Simulation summary

SrRu<sub>2</sub>O<sub>6</sub> (space group No. 162); r²SCAN; compression modulus: 104 GPa
Ca<sub>2</sub>RuO<sub>4</sub> (dicalcium ruthenate) (space group No. 14), dilute-limit Sr incorporation; r²SCAN (remark: it replaces Ca; with a chemical potential of -4.67 eV for the replaced atom); E<sub>sol</sub> relative to the pure solute element: -4.41 eV
La3RhAg2 (space group Cmmm); r²SCAN; number of 4d electrons per silver atom in filled states: 9.7; occupied Ag 4d band center relative to the Fermi level: -5.14 eV
PbGe<sub>3</sub>Se<sub>4</sub> (space group No. 6); r²SCAN+rVV10; number of 4p electrons per selenium atom in filled states: 4.4; mean energy of the filled selenium 4p states measured from the valence band edge: -2.91 eV
Y6Mg5Bi (space group Immm), (001) surface, ending in Y2Mg over Mg and, on the other side, ending in Y2MgBi over Y2Mg; r²SCAN; mean surface energy γ: 0.92 J/m²; directionally averaged mean tensile surface stress f: 0.6 N/m
Fe<sub>3</sub>Ni<sub>2</sub> (space group No. 139); PBEsol+DMFT; calculated E<sub>gap</sub>: 0.0 eV
CsLiMgO<sub>2</sub> (space group No. 12); HSE06+BSE; ground-state direct-exciton binding energy: 0.475 eV; optical gap (lowest bright exciton): 4.595 eV; refractive index n at 589 nm with electron-hole interaction: 1.909
zinc oxide (000-1) covered by yttrium monotelluride; r²SCAN; interface energy: -2.75 J/m²
CdRuNi2C (space group P4/mmm); r²SCAN; E<sub>f</sub>: 0.0 eV per atom
LiRhI<sub>4</sub> (space group No. 12); r²SCAN+rVV10; number of 4d electrons per rhodium atom in filled states: 8.0; mean energy of the filled rhodium 4d states measured from the valence band edge: -2.62 eV; number of 5p electrons per iodine atom in filled states: 5.2; mean energy of the filled iodine 5p states measured from the valence band edge: -2.63 eV
Hf<sub>2</sub>SnC (hafnium tin carbide) (space group No. 160); r²SCAN; V/N: 17 Å3/atom
Sr<sub>2</sub>Mg<sub>15</sub>In<sub>2</sub> (space group No. 166); r²SCAN; unscreened Drude ħω_p: 3.39 eV; lowest principal unscreened plasma frequency: 3.20 eV; position of the lowest plasmon resonance: 10.49 eV; plasmonic quality factor −ε<sub>1</sub>/ε<sub>2</sub> at 633 nm: 1.3; solar absorptance of an opaque sample: 22 %; visible light transmittance of a 10 nm film: 20 %
La2Sc2Sb2P (space group I4/mmm); r²SCAN+rVV10; position of the reflectivity dip: 660 nm; dip reflectance: 32 %
Ba<sub>2</sub>MgWN<sub>4</sub> (space group No. 59); r²SCAN; number of 5p electrons per barium atom in filled states: 6.0; mean energy of the filled barium 5p states measured from the valence band edge: -12.17 eV; number of 5d electrons per tungsten atom in filled states: 3.7; mean energy of the filled tungsten 5d states measured from the valence band edge: -3.50 eV; number of 2p electrons per nitrogen atom in filled states: 4.5; mean energy of the filled nitrogen 2p states measured from the valence band edge: -2.14 eV
SmOs<sub>4</sub>B<sub>4</sub> (1 0 0) (space group No. 86), terminated by a half-occupied layer of Sm, with Os beneath; r²SCAN; E<sub>vac</sub> − E<sub>F</sub>: 3.6 eV
Ga<sub>2</sub>(SeO<sub>4</sub>)<sub>3</sub> (gallium selenate) (space group No. 148); r²SCAN; rate of change of the band gap with pressure: 76.3 meV/GPa; calculated hydrostatic deformation potential of the gap (dE_g/dlnV): -4.43 eV; calculated dE_g^dir/d ln V: -4.84 eV; hydrostatic bulk modulus: 58.1 GPa
Fe<sub>3</sub>B<sub>7</sub>O<sub>14</sub> (space group No. 9); r²SCAN+U; 1D u<sub>rms</sub>(Fe) at 298 K: 0.069 Å; 1D u<sub>rms</sub>(B) at 298 K: 0.061 Å; 1D u<sub>rms</sub>(O) at 298 K: 0.066 Å
ScMo<sub>3</sub>B<sub>8</sub> (space group No. 69); r²SCAN; E<sub>f</sub>: -0.5 eV per atom
Tl<sub>2</sub>SrPbO<sub>6</sub> (space group No. 146); r²SCAN; m<sub>h</sub>* (ab plane): 9.3 m_e; effective mass of holes in the c direction: 5.9 m_e
CaMg<sub>2</sub>In (space group No. 59); r²SCAN; compression modulus: 37 GPa
LiTl2Pu3O12 (space group C2/m); r²SCAN+U; formation energy relative to the convex hull: 204 meV per atom; theoretical density: 7.32 g/cm³
ZrNbN (space group No. 129); r²SCAN; theoretical density: 7.58 g/cm³; energy relative to competing phases: 42 meV per atom; E<sub>coh</sub> per atom: 6.90 eV per atom; N(E<sub>F</sub>): 0.46 per eV per atom
Cs3IrO4 (space group I4/mmm); r²SCAN; E<sub>f</sub>: -1.4 eV per atom
C13H9BrO (space group P-1); r²SCAN+SOC; energy separation of the spin-split valence bands: 0.00 meV; linear-in-k valence-band spin-splitting parameter: 0.00 eV Å; SOC-induced conduction-band spin splitting: 0.00 meV; conduction-band spin-splitting coefficient α: 0.00 eV Å